{"compound": "EuNbVB6", "space_group": "P6mm", "method": "r2SCAN", "E_form [eV atom⁻¹]": -0.6}
{"compound": "HfWNbN3", "space_group": "Imm2", "method": "PBE", "remark": "doubtful: it includes the strain energy of another functional's geometry", "E_form [eV atom⁻¹]": -0.9}